CaY2Zn9 in R-3m
functional: DFT-r2SCAN
imaginary part of the interband dielectric function at 0.5 eV: 99
imaginary part of the interband dielectric function at 0.75 eV: 55
imaginary part of the interband dielectric function at 1 eV: 35
imaginary part of the interband dielectric function at 1.25 eV: 24
imaginary part of the interband dielectric function at 1.5 eV: 17
imaginary part of the interband dielectric function at 2 eV: 9.4

Ca2Pd3AgAs4 in P-4m2
functional: DFT-r2SCAN
imaginary part of the interband dielectric function at 3 eV: 7.6
imaginary part of the interband dielectric function at 5 eV: 6.3